Computed values

tetragonal AlGa2N3 (I-4m2), -0.8% [110] uniaxial strain | PBEsol | energy relative to the unstrained cell 0.389 meV/atom | uniaxial stress, positive in tension -1.342 GPa
rhombohedral ordered CdSe0.2S0.8 (R3m), v_Se | r²SCAN+rVV10 with HSE06 band edges (remark: further charges may be stable) | zero phonon line (hole capture at charge +1) 1.08 eV | relaxation energy (hole capture at charge +1) 1.24 eV | mean phonon energy (hole capture at charge +1) 9 meV | lower bound on the Huang Rhys factor (hole capture at charge +1) 130.9 | classical barrier to nonradiative capture (hole capture at charge +1) 0.00 eV
vertical SnSb2Te4/In2Se3-oct heterostructure of monolayers | r²SCAN+rVV10 (remark: unreliable, as it has next to no gap) | binding energy 14.33 meV/Å² | spacing 3.525 Å | interface dipole -0.235 eV
Zr6Ru7Al16 (Fm-3m), (100) surface | r2SCAN | surface energy 2.0 J/m²
Ba2Mn(HPO4)2(H2PO4)2 (P21/c) | r²SCAN+U | gap slope with pressure 15.5 meV/GPa | computed gap slope with log volume -0.90 eV | computed least direct gap slope with log volume -0.91 eV | log moment slope with log volume 0.00 | hydrostatic bulk modulus 58.3 GPa
Cd2PAt (I-42d) | r²SCAN+rVV10 | nearest neighbours (Cd–P) 2.47 Å | nearest neighbours (Cd–At) 3.15 Å
cubic MoNbTaW (F-43m) | MS2 | formation energy -0.1 eV per atom
Ru2TiIn (P4/mmm) | r2SCAN | states at the Fermi level 0.76 per eV per atom
rhombohedral AsSn3Te4Y8 (R-3m) | r²SCAN+rVV10 (remark: metallic, and in good metals electrons carry most of the heat) | bulk over shear modulus 1.59 | longitudinal sound speed 4.40 km/s | transverse sound speed 2.57 km/s | mean sound speed 2.85 km/s | Debye temperature 276 K | minimum lattice thermal conductivity 0.56 W/(m K)
In2B5N6P (R3m), on the lattice of Ga2B5N6P | PET-MAD-S 1.6 (machine-learned potential) | lowest optical phonon at the zone centre (negative if imaginary) -29.14 cm⁻¹
monoclinic Ag5Ba2S6Y (C2/m) | r2SCAN | vibrational free energy (50 K) 25 meV/atom | vibrational free energy (100 K) 19 meV/atom | vibrational free energy (200 K) -6 meV/atom | vibrational free energy (298 K) -43 meV/atom | vibrational free energy (600 K) -197 meV/atom | vibrational free energy (1000 K) -462 meV/atom
orthorhombic In2Pt3SnY3 (Amm2) | r2SCAN | interband ε2 (3 eV) 14 | interband ε2 (5 eV) 8.1
monoclinic Er4Ge4InNi2 (C2/m) | r2SCAN | plasma frequency 2.54 eV | rms Fermi velocity 4.13 ×10⁵ m/s | resistivity times mean free path 33.3 ×10⁻¹⁶ Ω m² | lowest plasma frequency 2.14 eV | highest plasma frequency 2.92 eV | resistivity times mean free path along best axis 26.2 ×10⁻¹⁶ Ω m²
monoclinic CFe2Sn2Y2 (C2/m) | PBEsol+DMFT | largest lasting moment of a d shell in the paramagnet 0.286 μB | largest instantaneous moment of a d shell 1.776 μB | mass enhancement of the quasiparticles 1.306
Ni(O2)2(SO4)2 (P-1) | r²SCAN+rVV10 | log moment slope with log volume 0.47 | hydrostatic bulk modulus 12.9 GPa
BaAu2 (P6/mmm) | r2SCAN | wavelength (dip in reflectance) 420 nm | reflectance (dip in reflectance) 28 %